Simulation summary

Q: What does r2SCAN meta-GGA give for MgCd2MoO6 (R3)?
A: The calculated Kane energy of the transition across the least direct gap is 0.19 eV.

Task: estimate the DFT (PBEsol) result for LiBGeS4 (I-4).
Answer: elastic Debye temperature 356.8 K

Task: estimate the r2SCAN+U+rVV10 result for LiMnRuCl6 (P312).
Answer: energy above competing phases 4 meV/atom

Q: What does DFT (PBE) give for rock-salt sodium fluoride (at 1.5 gigapascals)?
A: The hole mass (harmonic mean over directions) is 2.361 m_e.

Task: estimate the DFT (PBE) result for LuHTe (P-6m2).
Answer: density 9.11 g/cm³, energy above competing phases -36 meV/atom and cohesive energy 3.97 eV/atom

Task: estimate the r2SCAN+rVV10 result for SrLaTaO5 (Cmc21).
Answer: formation energy -3.46 eV per atom

Task: estimate the PBE+D3 result for GaInBP3 (P3m1).
Answer: calculated smallest direct gap 0.178 eV

Q: What does BEEF-vdW give for LaCu4Al (Cmmm)?
A: The net magnetic moment is 0.00 μB per atom.

Q: What does rev-vdW-DF2 give for a nanosheet of lead(II) bromide (R-3m) (1-layer)?
A: The cleavage energy is 0.17 J/m².

Q: What does DFT (PBEsol) give for Th2Mo2C3 (C2/m)?
A: The volume is 15.6 Å³ per atom.

Task: estimate the PBEsol+DMFT at 600 K, paramagnetic result for Lu2Cr2O7 (I4_1/a) (double counting: following, kelvin: 600).
Answer: paramagnet's gap by DMFT 0.0 eV, paramagnet's largest lasting local moment along one axis by DMFT 2.0 μB and largest instantaneous local moment along one axis by DMFT 2.34 μB

Q: What does r2SCAN meta-GGA give for ScTiFe4 (P63mc)?
A: The volume is 14.0 Å³ per atom.